Cr$_3$Ga [Fm$\bar{3}$m]
functional: HSE
calculated E$_g$: 0.00 eV

CdZnMnTe$_3$ [Imm2]
functional: r²SCAN+rVV10
calculated E$_g$: 1.81 eV

SnGeS$_4$ [P$\bar{4}$2c], on the lattice of SnGeSe4
functional: r²SCAN
calculated E$_g$: 1.54 eV

CdB$_2$GeO$_6$ [R$\bar{3}$]
functional: HLE16
calculated E$_g$: 4.54 eV

LaNb3O9 [P21/m]
functional: GW (G0W0 from r²SCAN)
calculated E$_g$: 4.09 eV
experiment: LaNb3O9 (perovskite): band gap 3.22 eV

NaTl$_4$In$_3$Br$_8$ [R$\bar{3}$m]
functional: r²SCAN+rVV10
calculated E$_g$: 1.58 eV

SrNiRuGe$_2$ [I$\bar{4}$m2]
functional: SCAN
calculated E$_g$: 0.00 eV

PdNiGe [P4/nmm], +0.75% biaxial strain in the (110) plane
functional: HSE
calculated E$_g$: 0.00 eV

half-Heusler TiPtGe [F$\bar{4}$3m], at 10 GPa
functional: HSE12s
calculated E$_g$: 1.59 eV

AuHSe [Aem2]
functional: rev-vdW-DF2
calculated E$_g$: 1.08 eV

Sr$_2$SnI$_6$ [R$\bar{3}$m]
functional: HSE06+D3
calculated E$_g$: 2.43 eV

InGa$_4$As$_4$P [R3m]
functional: HSE
calculated E$_g$: 1.31 eV

Ca4SnPbTe6 [C2/m]
functional: DD-RSH-CAM
calculated E$_g$: 1.86 eV

1:2 ordered perovskite Ba$_3$CaNb$_2$O$_9$
functional: DD-RSH-CAM with spin-orbit coupling
calculated E$_g$: 5.44 eV

In$_4$NAsBi$_2$ [P3m1], on the lattice of In4NAsSb2
functional: r²SCAN
calculated E$_g$: 0.00 eV

Ni$_3$Cu$_4$ [C2/m]
functional: GGA-PBEsol
calculated E$_g$: 0.00 eV